Simulation summary

## Ba₂Pt₆ZnSi (space group R3̄m)
r2SCAN results
DOS at EF with SOC: 0.18 per eV per atom

## Na3Mg2IrO6 (space group C2/m)
r2SCAN results
Ir–O nearest-neighbor distance: 1.95 angstrom
Mg–O nearest-neighbor distance: 2.08 angstrom
Na–O nearest-neighbor distance: 2.32 angstrom

## ordered Mg₀.₅Hg₀.₅SnP₂ (space group I4̄)
r²SCAN+rVV10 results
mercury 5d occupation number per atom: 9.9
VBM-referenced center of mass of the occupied Hg 5d partial DOS: -6.81 eV
tin 5s occupation number per atom: 1.2
VBM-referenced center of mass of the occupied Sn 5s partial DOS: -8.27 eV
tin 5p occupation number per atom: 2.2
phosphorus 3p occupation number per atom: 4.1

## Ag₅Zn₆ (space group Immm)
r2SCAN results
ρλ along the worst axis: 13.2 ×10⁻¹⁶ Ω m²